Computed values

crystal & symmetry & system & functional & remark & result \\
\hline
CuScS2 & P3m1 & - & r2SCAN & - & centre wavenumber of the strongest Raman band 100 cm⁻¹; integrated intensity of the strongest Raman line as a percentage of the total 40; scattering efficiency of the strongest Raman line 3700 ×10⁻⁹ per cm per sr; Raman scattering efficiency integrated over the whole spectrum 9300 ×10⁻⁹ per cm per sr; average ion-clamped dielectric constant 9.35 \\
Cs2TlBaBr6 & P21/c & - & r²SCAN+rVV10 & - & Cs 5p PDOS per atom integrated over occupied states 6.0; barycentre of the filled part of the Cs 5p band referenced to the valence band edge E_v -7.55 eV; Tl 6s PDOS per atom integrated over occupied states 1.6; barycentre of the filled part of the Tl 6s band referenced to the valence band edge E_v -4.58 eV; Tl 6p PDOS per atom integrated over occupied states 1.2; Ba 5p PDOS per atom integrated over occupied states 6.0 \\
C11H10N2O5S & P-1 & - & r²SCAN+rVV10 & - & N 2p PDOS per atom integrated over occupied states 3.4; barycentre of the filled part of the N 2p band referenced to the valence band edge E_v -3.85 eV; S 3p PDOS per atom integrated over occupied states 1.2; barycentre of the filled part of the S 3p band referenced to the valence band edge E_v -7.47 eV \\
Ba2H3Br & P-3m1 & - & r2SCAN & - & electron band mass 0.54 m₀ \\
zinc-blende BAs & - & Mn interstitial migration, q=0, unpaired electrons: 3 & RPA+ on HSE06's orbitals & this method missed its lab check & E_mig for diffusion in three dimensions 1.83 eV \\
La3GaSe2 & Immm & - & r²SCAN+rVV10 & - & G 35 GPa; Young modulus 90 GPa \\
TiBe & Pm-3m & - & r²SCAN with spin–orbit coupling & The undoped crystal's own electrons and holes change the coefficient by 10 μV/K or more up to 10²¹ per cm³ at 300 K, up to 10²¹ at 600 K and up to 10²¹ at 900 K, and the second set's often at heavier doping and lower temperature too. Those values hang on the overlap, and on giving electrons and holes the same relaxation time. HSE06 gives these bands no gap & intrinsic carrier concentration at 300 K 9.9e+20 per cm³; intrinsic carrier concentration at 600 K 1.2e+21 per cm³; intrinsic carrier concentration at 900 K 1.5e+21 per cm³ \\
Tl2HgSnTe4 & I-42m & - & a search for surface states (r²SCAN) & may differ on a face or cut of like energy; a narrow gap among heavy atoms, without spin-orbit coupling & calculated extension of empty surface states into the gap from the conduction band edge 0.00 eV; calculated energy by which filled surface states extend into the bandgap 0.00 eV; calculated portion of the bandgap spanned by surface states 0.00 eV \\
Bi3AsTe6 & R3m & - & GFN1-xTB (tight binding) & - & lowest q = 0 optical phonon frequency ν_opt (minus sign if imaginary) -39.31 cm⁻¹ \\
P-6m2 NbN(10-10) on P-3m1 TiS2(0001) & - & - & r²SCAN+rVV10 & this method failed a lab check: work of separation & work of interfacial separation 0.47 J/m² \\
HfMn2Si2 & I4/mmm & - & r2SCAN & - & ρ_calc 8.04 g/cm³; signed distance to the hull of all other phases (positive above) 15 meV/atom; cohesion energy 5.00 eV atom⁻¹; DOS at E_F 0.39 per eV per atom \\
Ca3Mg2 & Fdd2 & - & r2SCAN & - & Drude plasma frequency 3.86 eV; Fermi velocity v_F (rms) 4.67 ×10⁵ m/s; resistivity–mean free path product (ρλ) 16.4 ×10⁻¹⁶ Ω m²; ħω_p,min 3.66 eV; max. plasma freq. 4.06 eV; resistivity–mean free path product along the best axis 15.1 ×10⁻¹⁶ Ω m² \\
IrCo2Cu2Al & Imm2 & - & HSE06 & - & density of states within about 0.2 eV of the Fermi energy 0.278 states/eV per atom; spin polarization around the Fermi energy -10.70 %; largest local magnetic moment (spin contribution) 2.214 μB \\
Mn6TaO12 & R-3 & - & r²SCAN+U & - & EFG V_zz (Ta) 7.06 ×10²¹ V/m²; η_Q(Ta) 0.00; Ta quadrupolar coupling magnitude 541 MHz; max. NQR freq. (Ta) 116 MHz \\
La5Pb3P & P63/mcm & mobile holes (h⁺) & r²SCAN with spin–orbit coupling & The undoped crystal's own electrons and holes change the coefficient by 10 μV/K or more up to 10²⁰ per cm³ at 300 K, up to 10²¹ at 600 K and up to 10²¹ at 900 K, and the second set's often at heavier doping and lower temperature too. Those values, of which some even have their sign reversed, hang on the gap, and on giving electrons and holes the same relaxation time. r2SCAN can close a real gap. HSE06 gives these bands no gap & thermopower S with 1e+18 carriers/cm³ at 300 K -42 uV/K; thermopower S with 1e+19 carriers/cm³ at 300 K -32 uV/K; thermopower S with 1e+20 carriers/cm³ at 300 K 58 uV/K; thermopower S with 1e+21 carriers/cm³ at 300 K 28 uV/K \\
MnPd5 & Amm2 & +0.75% uniaxial strain along [100] & PBEsol+DMFT & - & calculated bandgap 0.0 eV \\
Mg17PtAl11 & Cm & - & r2SCAN & - & Drude plasma frequency 3.77 eV; Fermi velocity v_F (rms) 5.42 ×10⁵ m/s; resistivity–mean free path product (ρλ) 20.3 ×10⁻¹⁶ Ω m²; ħω_p,min 3.67 eV; max. plasma freq. 3.87 eV; resistivity–mean free path product along the best axis 19.3 ×10⁻¹⁶ Ω m² \\
Amm2 BaTiO3(100) on P42/nmc HfO2(001) & - & - & r²SCAN+rVV10 with HSE06 band edges & - & VBO (BaTiO3 relative to HfO2) 0.809 eV; CBO (BaTiO3 relative to HfO2) -1.98 eV \\
MgIr2Sn & P4/mmm & - & r2SCAN & - & average volume per atom 16 Å³/atom \\
Sc16MnAl47 & I4/mmm & - & PBEsol & - & magnetization M 0.0 μB per atom \\
TaI2Cl2 & Immm & O-for-Cl substitution (O_Cl), Δμ from equilibrium with the host's decomposition products & r²SCAN+rVV10 with HSE06 band edges & - & formation energy (E_F = E_g/2) 1.87 eV \\
SrPd4GaSn2 & R-3m & - & r2SCAN & - & average Sr Bader charge 1.42 e; average Pd Bader charge -0.69 e; average Ga Bader charge 0.64 e; average Sn Bader charge 0.35 e \\
LaAuAl & P-6m2 & - & r2SCAN & - & wavelength of the dip in reflectivity 600 nm; reflectance at the dip minimum 46 % \\
CsNaAgI3 & P21/m & - & r²SCAN+rVV10 & - & average Cs Bader charge 0.81 e; average Na Bader charge 0.87 e; average Ag Bader charge 0.30 e; average I Bader charge -0.66 e \\